Calculated properties

crystal & space group & theory & remark & bulk modulus K [GPa] \\
\hline
Mg2V2I3Br5 & Cm & HSE06+D3(BJ) & not the ground state & 24 \\